Computed values

Ga₃In₃Sb₂As₂P₂ (space group No. 8) was studied in r2SCAN+D3(BJ)-ATM, where its conduction-band effective mass equals 0.05 m0.
Within r2SCAN+rVV10 with HSE06 band edges, P63mc ZnO(10-10) on P63/mmc GaS(0001) is found to have a VBO (ZnO relative to GaS) of -0.702 eV and a CBO (ZnO relative to GaS) of -0.457 eV.
The (010) surface of Ba5CaTe6 (space group C2/m) (ending in 2 Ba over 2 Te, from the bulk band edges) was studied in r2SCAN+rVV10, where its surface ionisation energy equals 4.3 eV.
Within r2SCAN with HSE06 band edges, sulfur replacing fluorine (S_F) in L-Mg₂NF (remark: further charges may be stable) is found to have a zero-phonon line for electron capture in charge state 0 of 2.19 eV, a d_FC (electron capture, initial charge state 0) of 0.84 eV, a mean phonon energy E_ph for capture of an electron by the 0 charge state of 59 meV, a lower bound on the HR factor for electron capture at charge 0 of 14.1, a classical activation energy for non-radiative electron capture by a centre of charge 0 of 0.55 eV and a luminescence band maximum for radiative capture of an electron by the defect with charge 0 of 1.35 eV.
Be on Al's site in Mg3Al2Si3O12 (space group Ia-3d) was studied in r2SCAN with HSE06 band edges (remark: further charges may be stable), where its no. of unpaired electrons for defect charge 0 equals 1 and its no. of unpaired electrons for defect charge -1 equals 0.00.
Within r²SCAN, PtPdRhRu (space group No. 99) is found to have a palladium electric field gradient (V_zz) of 1.62 ×10²¹ V/m², a (V_xx − V_yy)/V_zz at the Pd site of 0.00, a modulus of the palladium nuclear quadrupole coupling e²Qq/h of 25.8 MHz and a highest-frequency Pd NQR line of 7.75 MHz.
Within r²SCAN, AlWSi2ON4F (space group R3m) is found to have a bulk modulus K of 92 GPa.
Within r2SCAN+rVV10 with HSE06 band edges, fluorine replacing tellurium (F_Te) in ordered Cd₀.₇₅Zn₀.₂₅Te (space group No. 215) (under the most favorable growth conditions for the defect) is found to have an energy of defect formation with the Fermi level at the gap centre of 1.42 eV.
SnGe₂O₆(3 1 0) surface (space group No. 15) was studied in r²SCAN (remark: perhaps lowered by a distortion), where its surface energy σ equals 1.0 J/m².
Within r²SCAN, DyCd (space group Pm-3m) (remark: 4f moments left out) is found to have a net magnetization of 0.0 μB/atom.
A neutral niobium-site vacancy (V_Nb) (site 1 of 4) in Nb₄Hf₂CN₅ (space group No. 156) (48-site supercell) was studied in HSEsol, where its average DOS within approximately ±0.4 eV of the Fermi level equals 0.218 states/eV per atom.
Ga₂Se₂S (space group No. 8) (lattice fixed to that of Sb₂Se₂S) was studied in rev-vdW-DF2, where its ν (Hill average) equals 0.222.
AlPdO₂ (space group No. 166) was studied in r²SCAN, where its real part of the dielectric function at 633 nm equals 1.3 and its Im(ε) at 633 nm equals 3.3.
SrNi2TeO6 (space group R3) (at 600 K) was studied in r2SCAN+U, where its heat-carrier mean free path (median) equals 27 nm, its median group velocity v_g of the heat carriers equals 3.2 km s⁻¹ and its median lifetime of heat-carrying phonons equals 6.1 ps.
Electrons in cubic La2O3 (space group Ia-3) was studied in r2SCAN + spin-orbit coupling, where its (PF/τ)_max (600 K) equals 7.5 ×10¹⁰ W/(m K² s) and its (PF/τ)_max (900 K) equals 10 ×10¹⁰ W/(m K² s).
Within r2SCAN+rVV10 with HSE06 band edges, a lithium-site vacancy (V_Li) in C₂₀H₄₄Li₂N₄ (space group No. 2) (host decomposition products as atomic reservoirs) is found to have an energy of defect formation with the Fermi level at the gap centre of 0.57 eV.